First-principles data

formula & symmetry & method & result \\
\hline
Ca₆Mg₂CuAg₃ & I4mm & DFT (PBEsol) & unit cell volume 616.9 Å³; number of formula units Z 2 \\
Ba₂SrSi₆N₂O₁₂ & P3 & DFT (PBEsol) & unit cell volume (23 atoms) 306.5 Å³ \\
CsTc₂Br₉ & P6̄m2 & r2SCAN+rVV10 & unit cell volume 430.4 Å³; number of formula units Z 1 \\
SiH₄ (silicon tetrahydride) & C2/c & vdW-DF3-opt1 & unit cell volume 233.7 Å³; number of formula units Z 4; volume per atom 11.69 Å³ \\
CoCu₂Ag₃In₆ & P2/m & DFT (PBE) & unit cell volume 252.5 Å³; number of formula units Z 1 \\
CdS & R3m & DFT-LDA & unit cell volume (hexagonal axes, 36 atoms) 878.9 Å³ \\
Sr2CaWO6 & Fm-3m & DFT (PBE) & unit cell volume 581.6 Å³; number of atoms in the cell 40 \\
CaAl₂Ge₂ & P3̄m1 & r2SCAN meta-GGA & unit cell volume (5 atoms) 107.7 Å³; volume per atom 21.53 Å³ \\
davemaoite (monocalcium silicate) & Pm3̄m & r2SCAN meta-GGA & unit cell volume (5 atoms) 45.55 Å³ \\
Heusler Rh₂CuSn & - & AM05 & unit cell volume 229.4 Å³; number of atoms in the cell 16 \\
W (wolfram) & Ibam & GFN1-xTB (tight binding) & unit cell volume (12 atoms) 212.3 Å³; volume per atom 17.69 Å³ \\
Pt₃Ga₂Al₃ & R3̄m & r2SCAN meta-GGA & unit cell volume (hexagonal axes) 396.7 Å³; number of atoms in the cell 24 \\
Mg3CdO4 & P-6m2 & DFT (PBEsol) & unit cell volume 99.30 Å³; number of formula units Z 1 \\
Ba3Pd3Zn3CdSi2 & Cm & HSE06 hybrid DFT & unit cell volume (Z = 2) 599.7 Å³ \\
Ba3PCl3 & Pm-3m & r2SCAN+rVV10 & unit cell volume (Z = 1) 257.2 Å³ \\
C49 HfSi2 & Cmcm & DFT (PBEsol) & unit cell volume 190.4 Å³; number of atoms in the cell 12; volume per atom 15.87 Å³ \\